DFT results

Compound, Space group, Functional, Result
RbAlTe2, I4/mcm, r2SCAN, ρ 4.38 g/cm³; energy above the lowest-energy combination of other phases 18 meV/atom; crystal binding energy relative to isolated atoms 3.19 eV per atom
NbMo6Cr, Cmmm, r2SCAN, ρ 9.697 g/cm³; mean nearest-neighbour distance 2.695 angstrom; unit-cell parameter a 6.276 angstrom; lattice constant b 8.866 angstrom; length of lattice vector c 4.435 angstrom; average Nb-site bond length (8 nearest neighbors) 2.727 angstrom
La2In2Si, Cmcm, r2SCAN, ρ 6.27 g/cm³
Mn3Al18C11, P2/c, r2SCAN, ρ 3.35 g/cm³; energy above the lowest-energy combination of other phases 54 meV/atom; crystal binding energy relative to isolated atoms 5.13 eV per atom; electronic density of states at the Fermi level N(EF) 0.13 per eV per atom
ordered Cd0.75Hg0.25Se, Cm, r2SCAN, ρ 6.100 g/cm³; mean nearest-neighbour distance 2.658 angstrom; unit-cell parameter a 16.07 angstrom; lattice constant b 4.352 angstrom; length of lattice vector c 7.524 angstrom; β angle of the conventional unit cell 117.9 deg
CoNi2P, C2, r2SCAN+rVV10, ρ 8.17 g/cm³; energy above the lowest-energy combination of other phases 40 meV/atom; crystal binding energy relative to isolated atoms 4.97 eV per atom; electronic density of states at the Fermi level N(EF) 0.61 per eV per atom
V3Ru4Ge, Pmmm, r2SCAN, ρ 9.75 g/cm³
Si0.83Y0.12La0.05O1.21N0.47 glass, -, a learned potential, mass density 3.087 g/cm³; number density (ρN) 74.484 atoms/nm³; ⟨CN_cation⟩ 4.399